Simulation summary

[SCAN] Pt3NiTe4 in #69: electronic DOS in a window of about ±0.2 eV centered on the Fermi energy = 0.151 states/eV per atom